Task: estimate the HSE06 result for LiVTe$_2$ in P6$_3$/mmc.
Answer: atomic volume 21.1 Å³ per atom

Q: What does r2SCAN give for Y$_2$Ti$_3$O$_9$ in P2$_1$2$_1$2$_1$?
A: The atomic volume is 11.7 Å³ per atom.